Simulation summary

Zr4CoAg (P4/mmm, No. 123) was studied in r2SCAN meta-GGA, where its 4d-projected electron count per Zr site in the occupied bands equals 3.1, its centre of gravity of the occupied Zr 4d states with respect to the Fermi energy equals -1.51 eV, its 3d-projected electron count per Co site in the occupied bands equals 7.8, its centre of gravity of the occupied Co 3d states with respect to the Fermi energy equals -2.28 eV, its 4d-projected electron count per Ag site in the occupied bands equals 9.7 and its centre of gravity of the occupied Ag 4d states with respect to the Fermi energy equals -5.33 eV.
Within r2SCAN meta-GGA, phase Pi (Al3Si2O7(OH)3) is found to have a 3p-projected electron count per Al site in the occupied bands of 0.7, an Al 3p-band center vs. VBM (occupied states) of -4.04 eV, a 1s-projected electron count per H site in the occupied bands of 0.3, a H 1s-band center vs. VBM (occupied states) of -6.38 eV, a 3p-projected electron count per Si site in the occupied bands of 0.9 and a Si 3p-band center vs. VBM (occupied states) of -4.41 eV.
Within r2SCAN meta-GGA, YZn3 (Cmcm) is found to have a 4d-projected electron count per Y site in the occupied bands of 2.9, a centre of gravity of the occupied Y 4d states with respect to the Fermi energy of -1.75 eV, a 3d-projected electron count per Zn site in the occupied bands of 10 and a centre of gravity of the occupied Zn 3d states with respect to the Fermi energy of -7.41 eV.
Within r2SCAN meta-GGA, UCo6Ge6 (P6/mmm) is found to have a 4s-projected electron count per Ge site in the occupied bands of 1.4, a centre of gravity of the occupied Ge 4s states with respect to the Fermi energy of -9.22 eV, a 4p-projected electron count per Ge site in the occupied bands of 2.7 and a centre of gravity of the occupied Ge 4p states with respect to the Fermi energy of -4.16 eV.
RbNaAg2Cl4 (I222, No. 23) was studied in r2SCAN+rVV10, where its 4p-projected electron count per Rb site in the occupied bands equals 6.0, its Rb 4p-band center vs. VBM (occupied states) equals -10.08 eV, its 4d-projected electron count per Ag site in the occupied bands equals 9.8, its Ag 4d-band center vs. VBM (occupied states) equals -2.95 eV, its 3p-projected electron count per Cl site in the occupied bands equals 5.7 and its Cl 3p-band center vs. VBM (occupied states) equals -3.04 eV.
Within r2SCAN meta-GGA, YNiGa2Al4 (P4/mmm) is found to have a 4p-projected electron count per Ga site in the occupied bands of 2.5, a centre of gravity of the occupied Ga 4p states with respect to the Fermi energy of -3.55 eV, a 3p-projected electron count per Al site in the occupied bands of 2.1 and a centre of gravity of the occupied Al 3p states with respect to the Fermi energy of -4.06 eV.
SrYAuTe2Se (Cmcm, No. 63) was studied in r2SCAN+rVV10, where its 4d-projected electron count per Y site in the occupied bands equals 1.9, its 5d-projected electron count per Au site in the occupied bands equals 9.7, its Au 5d-band center vs. VBM (occupied states) equals -4.26 eV, its 5s-projected electron count per Te site in the occupied bands equals 1.8, its Te 5s-band center vs. VBM (occupied states) equals -11.18 eV and its 5p-projected electron count per Te site in the occupied bands equals 4.8.
Within r2SCAN meta-GGA, Mg2NbIr3 (Cmmm) is found to have a 4d-projected electron count per Nb site in the occupied bands of 4.1, a centre of gravity of the occupied Nb 4d states with respect to the Fermi energy of -4.23 eV, a 5d-projected electron count per Ir site in the occupied bands of 8.2 and a centre of gravity of the occupied Ir 5d states with respect to the Fermi energy of -3.43 eV.